| compound | symmetry | method | result |
|---|---|---|---|
| Zn6Au5Cu | Immm, No. 71 | r²SCAN | distance to the convex hull 19 meV per atom; cohesive energy E_c 2.68 eV/atom; N(E_F) 0.23 per eV per atom; bare Sommerfeld coefficient 6.4 mJ/(mol K²); theoretical density 13.16 g/cc; heat of formation with spin-orbit effects included -0.201 eV/atom |
| Al2ZnMg2 | P4/mbm, No. 127 | r²SCAN | distance to the convex hull 99 meV per atom; cohesive energy E_c 2.38 eV/atom; N(E_F) 0.30 per eV per atom; bare Sommerfeld coefficient 3.55 mJ/(mol K²); theoretical density 2.91 g/cc |